* MnZnP$_2$O$_7$ (P2$_1$/c): r²SCAN+U electron effective mass m$_n$* (density of states) 0.48 m_e, N$_C$ (300 K) 8.5e+18 cm⁻³, energy separation to the next conduction band of the same spin 1.22 eV, hole effective mass 8.6 m_e, m$_{dh}$* 5.7 m_e, effective density of states for holes at T = 300 K 3.4e+20 cm⁻³
* InRh$_2$Ta$_2$Sb (I-42d): r²SCAN electron effective mass m$_n$* (density of states) 0.53 m_e, N$_C$ (300 K) 9.6e+18 cm⁻³, energy separation to the next conduction band 0.00 eV, hole effective mass 0.52 m_e, m$_{dh}$* 1.1 m_e, effective density of states for holes at T = 300 K 2.7e+19 cm⁻³
* YbRu2O6 (P-31m): r²SCAN electron effective mass m$_n$* (density of states) 7.4 m_e, N$_C$ (300 K) 5e+20 cm⁻³, energy separation to the next conduction band of the same spin 0.22 eV, hole effective mass 7.1 m_e, m$_{dh}$* 9.0 m_e, effective density of states for holes at T = 300 K 6.8e+20 cm⁻³
* Ge$_2$ON$_2$ (Cmc2$_1$): r²SCAN electron effective mass m$_n$* (density of states) 0.32 m_e, N$_C$ (300 K) 4.5e+18 cm⁻³, energy separation to the next conduction band 1.37 eV, hole effective mass 3.8 m_e, m$_{dh}$* 4.6 m_e, effective density of states for holes at T = 300 K 2.4e+20 cm⁻³
* Na2HgI4 (Fd-3m): r²SCAN+rVV10 electron effective mass m$_n$* (density of states) 0.24 m_e, N$_C$ (300 K) 2.9e+18 cm⁻³, energy separation to the next conduction band 0.14 eV, hole effective mass 1.5 m_e, m$_{dh}$* 4.4 m_e, effective density of states for holes at T = 300 K 2.3e+20 cm⁻³
* KNaLa2Br8 (P2/m): r²SCAN+rVV10 electron effective mass m$_n$* (density of states) 22 m_e, N$_C$ (300 K) 2.7e+21 cm⁻³, energy separation to the next conduction band 0.05 eV, hole effective mass 13 m_e, m$_{dh}$* 16 m_e, effective density of states for holes at T = 300 K 1.6e+21 cm⁻³
* SbF$_4$ (P2$_1$/c): r²SCAN+rVV10 electron effective mass m$_n$* (density of states) 1.4 m_e, N$_C$ (300 K) 3.9e+19 cm⁻³, energy separation to the next conduction band 0.12 eV, hole effective mass 4.9 m_e, m$_{dh}$* 4.6 m_e, effective density of states for holes at T = 300 K 2.5e+20 cm⁻³
* Sr$_9$H$_{14}$O$_2$ (P-3): r²SCAN electron effective mass m$_n$* (density of states) 2.5 m_e, N$_C$ (300 K) 9.9e+19 cm⁻³, energy separation to the next conduction band 0.14 eV, hole effective mass 2.9 m_e, m$_{dh}$* 2.5 m_e, effective density of states for holes at T = 300 K 9.9e+19 cm⁻³
* TiLiKF$_6$ (P312): r²SCAN electron effective mass m$_n$* (density of states) 37 m_e, N$_C$ (300 K) 5.6e+21 cm⁻³, energy separation to the next conduction band 0.02 eV, hole effective mass 38 m_e, m$_{dh}$* 42 m_e, effective density of states for holes at T = 300 K 6.8e+21 cm⁻³
* V$_4$O$_7$F$_5$ (P1): r²SCAN+U electron effective mass m$_n$* (density of states) 3.5 m_e, N$_C$ (300 K) 1.6e+20 cm⁻³, energy separation to the next conduction band of the same spin 0.01 eV, hole effective mass 7.2 m_e, m$_{dh}$* 13 m_e, effective density of states for holes at T = 300 K 1.1e+21 cm⁻³
* NbInF$_6$ (Fm-3m): r²SCAN electron effective mass m$_n$* (density of states) 37 m_e, N$_C$ (300 K) 5.7e+21 cm⁻³, energy separation to the next conduction band 0.00 eV, hole effective mass 1.5 m_e, m$_{dh}$* 3.4 m_e, effective density of states for holes at T = 300 K 1.6e+20 cm⁻³
* protactinium tetraiodide (PaI$_4$) (C2/c): r²SCAN+rVV10 electron effective mass m$_n$* (density of states) 21 m_e, N$_C$ (300 K) 2.4e+21 cm⁻³, energy separation to the next conduction band of the same spin 0.11 eV, m$_{dh}$* 28 m_e, effective density of states for holes at T = 300 K 3.7e+21 cm⁻³, spacing between the uppermost valence band and the next one of like spin 1.12 eV
* TlBeInF4 (P21/m): r²SCAN electron effective mass m$_n$* (density of states) 2.1 m_e, N$_C$ (300 K) 7.4e+19 cm⁻³, energy separation to the next conduction band 0.27 eV, hole effective mass 0.65 m_e, m$_{dh}$* 1.2 m_e, effective density of states for holes at T = 300 K 3.5e+19 cm⁻³
* Ag$_2$ErDyTe$_4$ (Cmm2): r²SCAN+rVV10 electron effective mass m$_n$* (density of states) 0.83 m_e, N$_C$ (300 K) 1.9e+19 cm⁻³, energy separation to the next conduction band 0.07 eV, hole effective mass 0.43 m_e, m$_{dh}$* 0.42 m_e, effective density of states for holes at T = 300 K 6.9e+18 cm⁻³
* UAg$_3$I$_2$Br$_6$ (C2/m): r²SCAN+U electron effective mass m$_n$* (density of states) 9.1 m_e, N$_C$ (300 K) 6.9e+20 cm⁻³, energy separation to the next conduction band of the same spin 0.00 eV, hole effective mass 1.3 m_e, m$_{dh}$* 1.4 m_e, effective density of states for holes at T = 300 K 4.1e+19 cm⁻³
* C$_9$H$_{13}$Cl$_2$CoNS$_2$ (P-1): r²SCAN+rVV10 electron effective mass m$_n$* (density of states) 18 m_e, N$_C$ (300 K) 2e+21 cm⁻³, energy separation to the next conduction band of the same spin 0.99 eV, hole effective mass 38 m_e, m$_{dh}$* 13 m_e, effective density of states for holes at T = 300 K 1.1e+21 cm⁻³
* europium calcium oxyborate (Ca$_4$EuO(BO$_3$)$_3$) (Cm): r²SCAN electron effective mass m$_n$* (density of states) 13 m_e, N$_C$ (300 K) 1.2e+21 cm⁻³, energy separation to the next conduction band of the same spin 3.91 eV, energy offset to the CBM of the other spin channel 3.70 eV, hole effective mass 4.4 m_e, m$_{dh}$* 6.1 m_e
* ScVP$_2$O$_8$ (C2/m): r²SCAN+U electron effective mass m$_n$* (density of states) 31 m_e, N$_C$ (300 K) 4.4e+21 cm⁻³, energy separation to the next conduction band of the same spin 1.26 eV, hole effective mass 16 m_e, m$_{dh}$* 11 m_e, effective density of states for holes at T = 300 K 9.6e+20 cm⁻³
* MnSnVCl6 (P-31c): r²SCAN+U+rVV10 electron effective mass m$_n$* (density of states) 1.7 m_e, N$_C$ (300 K) 5.8e+19 cm⁻³, energy separation to the next conduction band of the same spin 0.26 eV, hole effective mass 13 m_e, m$_{dh}$* 11 m_e, effective density of states for holes at T = 300 K 9.3e+20 cm⁻³
* HoPr$_2$K$_3$Se$_6$ (C2/m): r²SCAN+rVV10 electron effective mass m$_n$* (density of states) 1.4 m_e, N$_C$ (300 K) 4e+19 cm⁻³, energy separation to the next conduction band 0.34 eV, hole effective mass 0.74 m_e, m$_{dh}$* 1.4 m_e, effective density of states for holes at T = 300 K 4e+19 cm⁻³
* Li2U3V2O15 (I41/amd): r²SCAN electron effective mass m$_n$* (density of states) 35 m_e, N$_C$ (300 K) 5.1e+21 cm⁻³, energy separation to the next conduction band 0.00 eV, hole effective mass 16 m_e, m$_{dh}$* 19 m_e, effective density of states for holes at T = 300 K 2.1e+21 cm⁻³
* HfI$_2$Br$_2$ (P2/c): r²SCAN+rVV10 electron effective mass m$_n$* (density of states) 6.6 m_e, N$_C$ (300 K) 4.3e+20 cm⁻³, energy separation to the next conduction band 0.00 eV, hole effective mass 0.89 m_e, m$_{dh}$* 1.8 m_e, effective density of states for holes at T = 300 K 6.3e+19 cm⁻³
* TlCsGeF$_6$ (P312): r²SCAN electron effective mass m$_n$* (density of states) 1.2 m_e, N$_C$ (300 K) 3.3e+19 cm⁻³, energy separation to the next conduction band 1.89 eV, hole effective mass 6.3 m_e, m$_{dh}$* 10 m_e, effective density of states for holes at T = 300 K 8.3e+20 cm⁻³
* PbCdRb$_2$ (Cmcm): r²SCAN electron effective mass m$_n$* (density of states) 0.65 m_e, N$_C$ (300 K) 1.3e+19 cm⁻³, energy separation to the next conduction band 0.12 eV, hole effective mass 1.1 m_e, m$_{dh}$* 1.3 m_e, effective density of states for holes at T = 300 K 3.8e+19 cm⁻³
* C$_7$H$_6$N$_2$O$_2$S (Pna2$_1$): r²SCAN+rVV10 electron effective mass m$_n$* (density of states) 2.5 m_e, N$_C$ (300 K) 9.8e+19 cm⁻³, energy separation to the next conduction band 0.00 eV, hole effective mass 5.8 m_e, m$_{dh}$* 7.8 m_e, effective density of states for holes at T = 300 K 5.5e+20 cm⁻³
* Ni$_3$Rb$_2$S$_4$ (P6$_3$/mmc): r²SCAN electron effective mass m$_n$* (density of states) 5.5 m_e, N$_C$ (300 K) 3.2e+20 cm⁻³, energy separation to the next conduction band 0.03 eV, hole effective mass 2.6 m_e, m$_{dh}$* 6.9 m_e, effective density of states for holes at T = 300 K 4.6e+20 cm⁻³
* Sr2LaGaSe5 (Cmc21): r²SCAN+rVV10 electron effective mass m$_n$* (density of states) 0.30 m_e, N$_C$ (300 K) 4.2e+18 cm⁻³, energy separation to the next conduction band 0.50 eV, hole effective mass 1.0 m_e, m$_{dh}$* 1.5 m_e, effective density of states for holes at T = 300 K 4.5e+19 cm⁻³
* KBiMnBr6 (P-31c): r²SCAN+U+rVV10 electron effective mass m$_n$* (density of states) 2.2 m_e, N$_C$ (300 K) 8.1e+19 cm⁻³, energy separation to the next conduction band of the same spin 0.00 eV, hole effective mass 22 m_e, m$_{dh}$* 14 m_e, effective density of states for holes at T = 300 K 1.3e+21 cm⁻³
* TlSmTe2 (R-3m): r²SCAN+rVV10 electron effective mass m$_n$* (density of states) 2.3 m_e, N$_C$ (300 K) 8.8e+19 cm⁻³, energy separation to the next conduction band 0.79 eV, hole effective mass 0.22 m_e, m$_{dh}$* 0.21 m_e, effective density of states for holes at T = 300 K 2.5e+18 cm⁻³
* MoGa$_2$ScO$_6$ (C2/c): r²SCAN+U electron effective mass m$_n$* (density of states) 0.45 m_e, N$_C$ (300 K) 7.7e+18 cm⁻³, energy separation to the next conduction band of the same spin 0.91 eV, hole effective mass 5.5 m_e, m$_{dh}$* 4.5 m_e, effective density of states for holes at T = 300 K 2.4e+20 cm⁻³
* CdAg$_2$TlCl$_8$ (P2/m): r²SCAN+rVV10 electron effective mass m$_n$* (density of states) 10 m_e, N$_C$ (300 K) 8.1e+20 cm⁻³, energy separation to the next conduction band of the same spin 0.91 eV, hole effective mass 6.4 m_e, m$_{dh}$* 9.7 m_e, effective density of states for holes at T = 300 K 7.6e+20 cm⁻³
* Np$_2$URb$_3$Se$_6$ (C2/m): r²SCAN+rVV10 electron effective mass m$_n$* (density of states) 0.68 m_e, N$_C$ (300 K) 1.4e+19 cm⁻³, energy separation to the next conduction band of the same spin 0.23 eV, energy offset to the CBM of the other spin channel 0.49 eV, hole effective mass 2.0 m_e, m$_{dh}$* 1.8 m_e